Computed values

* tetragonal P2 Ti2 W1 [P4/mbm, no. 127]: HSE unit cell volume (Z = 2) 138.6 Å³
* orthorhombic Ba1 O6 Sn1 Zr2 [Amm2, no. 38]: SCAN unit cell volume 294.3 Å³, number of atoms in the cell 20, volume per atom 14.71 Å³